LiCuF₅ in No. 15
functional: r2SCAN
average Bader charge of Li: 0.92 e
average Bader charge of Cu: 1.85 e
average Bader charge of F: -0.55 e